NaHg2OsO4 (I-4m2) | HSE06 hybrid DFT | calculated band-gap energy: 1.44 eV
CaAs2S4 (P1) | r2SCAN+rVV10 shifted to the HSE06 gap | calculated energy difference ΔE (absorption onset minus band gap): 0.04 eV | absorption threshold for vertical transitions at α = 10 μm⁻¹: 2.61 eV | α at 589 nm (direct transitions only): 4.4 per μm | ideal solar cell efficiency η (thickness L = 0.5 μm, direct absorption): 22.1 %
B2 YbAu | r2SCAN meta-GGA | optical absorption per unit volume of a small spherical particle in water between 400 and 700 nm: 32 μm²/μm³ | optical absorption per unit volume of a small spherical particle in water between 700 and 1350 nm: 3.9 μm²/μm³
cubic Fe4N(111)/rhombohedral Al2O3(01-12) stack | r2SCAN+rVV10 | shortest interatomic distance across the interface: 1.97 Å | interfacial dipole energy: 1.02 eV
Fe3RhPt6 (P21/m) | r2SCAN meta-GGA | formation energy per atom: -0.23 eV/atom
FeGa12 (Im-3) | GGA-PBEsol | calculated band-gap energy: 0.00 eV
MgYSn2 (I4/mmm) | HISS | calculated band-gap energy: 0.00 eV
AgCoO2 (P63/mmc), Ni on Co's site | r2SCAN with HSE06 band edges | emission linewidth at 300 K for electron capture by the +1 charge state: 0.29 eV
C10H6Cl6CoN2 (P-4b2) | r2SCAN+rVV10 | bulk modulus B: 17 GPa
Ba6W2ON6 (R-3) | r2SCAN meta-GGA | conduction-band effective mass parallel to the ab plane: 1.8 m_e | m_e*[001]: 2.0 m_e
In0.5Al0.125Ga0.375P/Mg0.4375Zn0.5625Se heterostructure, (110) orientation, at the in-plane lattice constant of Ge | HSE06 with spin–orbit coupling (remark: this method failed a lab check: barrier for electrons) | conduction-band edge of the second layer above that of the first layer: -0.0217 eV
ordered Mg0.5Cd0.5Se (P3m1), temperature: 300 K | r2SCAN+rVV10 | median mean free path of heat carriers: 60 nm | median velocity of the phonons responsible for heat conduction: 1.7 km s⁻¹ | median lifetime of heat-carrying phonons: 34 ps
potassium niobate (Pm-3m) | GGA-PBEsol | strong-absorption onset (α = 10 μm⁻¹): 2.406 eV | reflectance at 589 nm: 24.15 % | index of refraction at 589 nm: 2.932 | extinction coefficient at 589 nm: 0.026 | index of refraction at 193 nm: 1.816; vs experimental value: KNbO3 (Amm2): refractive index = 2.2912 (single crystal, at 600 nm)
AgAlIn2 (Amm2) | GGA-PBEsol | bulk modulus B: 59 GPa
Co3Sn2 (R-3m) | r2SCAN meta-GGA | magnetic moment at the Co site: 1.61 μ_B
Tl2Sn(BO3)2 (R-3m) | r2SCAN+rVV10 | conduction-band effective mass parallel to the ab plane: 0.51 m_e | m_e*[001]: 1.1 m_e
TaTe2Cl6 (P-1), neutral Te vacancy, Te-rich conditions | r2SCAN+rVV10 | defect formation enthalpy ΔH_f: 1.22 eV
Fe5NiRh6 (Cmmm) | r2SCAN meta-GGA | saturation magnetization: 1.75 T | spin polarization at the Fermi level: -68 %
cesium tin iodide (Cmcm) | MACE-MPA-0 (machine-learned potential) | formation energy per atom: -1.10 eV/atom
CuCdO2 (P2/c) | r2SCAN+U (remark: the magnetic order is undecided) | magnetization M: 0.08 μ_B/atom
Zr7Ni6 (R-3m) | r2SCAN meta-GGA | density of electronic states g(E) within roughly 0.4 eV on either side of the Fermi level: 0.982 states/eV per atom
NbPt2S4Se2 (C2/m) | r2SCAN+D3(BJ) | length of lattice vector a: 18.16 Å | unit-cell parameter b: 3.565 Å | cell parameter along the c axis: 5.650 Å | ρ_calc: 6.987 g/cm^3 | nearest-neighbor distance averaged over all atoms: 2.431 Å | conventional-cell β: 91.39 °
Cu7In8SnS16 (I-4) | r2SCANh | magnetization M: 0.00 μ_B/atom
SrLa4Sn15 (P4/mmm), non-spin-polarized | r2SCAN meta-GGA | ρ_calc: 7.24 g/cm^3 | cohesive energy (E_coh): 3.84 eV/atom | electronic DOS g(E_F): 0.608 per eV per atom
CsPtO6I (P312) | HSE06 hybrid DFT | calculated minimum direct band gap: 3.789 eV
lithium iodide (P-3m1), -1% [1-100] uniaxial strain | r2SCAN+D3(BJ) | wavenumber of the lowest-lying optical phonon at the Brillouin zone centre (negative if imaginary): 47.12 cm^-1
Y3ZrAl8 (P3m1) | r2SCAN meta-GGA (remark: metallic, and in good metals electrons carry most of the heat) | ratio of bulk to shear moduli (K/G): 1.24 | v_l: 6.86 km s⁻¹ | S-wave velocity V_S: 4.28 km s⁻¹ | average sound velocity: 4.72 km s⁻¹ | Debye temperature θ_D: 522 K | amorphous limit of the lattice thermal conductivity: 1.2 W/mK
Y2ZrInN (P4/mmm) | r2SCAN meta-GGA | average Bader volume per Y atom: 16.4 Å³ | average Bader volume per Zr atom: 19.8 Å³ | average Bader volume per In atom: 37.4 Å³ | average Bader volume per N atom: 14.7 Å³
Tl6Se2S (C2/m) | HSE06+D3 | calculated E_g (direct): 0.93 eV | calculated band gap including spin-orbit coupling: 0.49 eV | ρ_calc: 9.03 g/cm^3 | energy above the lowest-energy combination of other phases: 7 meV atom⁻¹
YZnPO (R-3m), Y-site Mg | HSE06 hybrid DFT | charge-state transition level (0/−) referenced to the VBM: 0.02 eV | charge-state transition level (0/−) under the CBM: 2.02 eV
P-3m1 PtSe2(0001) on Pnnm Bi2O2S(110) | r2SCAN+rVV10 (remark: this method failed a lab check: work of separation) | W_sep: 0.34 J m-2
Sc4IrGa12 (Im-3m) | r2SCAN meta-GGA | density of states at the Fermi energy including spin-orbit interaction: 0.26 per eV per atom